G0W0 from r2SCAN predicts that FeZrNbO6 (space group P42nm) has a minimum direct quasiparticle gap within a single spin channel (G_0W_0, r²SCAN starting point) of 3.30 eV, a CBM exchange splitting ΔEex (G₀W₀/r²SCAN) of 0.00 eV, an Eg (G0W0/r2SCAN) of 3.23 eV and a valence band edge spin splitting (G0W0 on r2SCAN) of 0.00 eV.